Calculated properties

compound, symmetry, case, functional, mean IS (vs. metallic Ir) [mm/s]
Ir8Fe, #139, Ir-193 Moessbauer spectrometry, r2SCAN, 0.17
Ir7Sc3B2, #65, Ir-193 Moessbauer spectrometry, r2SCAN, 0.06
SnIr3Mg2, #164, Ir-193 Moessbauer spectrometry, r2SCAN, -0.91
Ir4RhLa2Ge3, #115, Ir-193 Moessbauer spectrometry, r2SCAN, 0.11